formula & symmetry & method & remark & result \\
\hline
KNiPO₄·H₂O & Pmn2₁ & r2SCAN meta-GGA & - & total magnetic moment 0.00 μB per formula unit \\
MgPd₄Au₄ & I4/mmm & r2SCAN meta-GGA & - & total spin moment 0.00 μB per formula unit \\
IrSb & P63/mmc & r2SCAN meta-GGA & - & total spin moment per formula unit 0.00 μB \\
Fe₃Co₂NiB₂ & P2₁ & DFT (PBE) & another spin order may be lower & total magnetic moment per formula unit 9.17 μB \\
Fe10InSn & C2/m & mBEEF & another spin order may be lower & net magnetisation 26.09 μB per formula unit \\
Ti5Ag2C3 & R-3m & DFT (PBEsol) & - & total spin moment 0.00 μB per formula unit \\
HfVSe4 & C2/m & r²SCAN+rVV10 & - & magnetic moment 1.15 μB/formula unit \\
Y₂MoN₃ & Immm & r2SCAN meta-GGA & - & total magnetic moment per formula unit 0.00 μB \\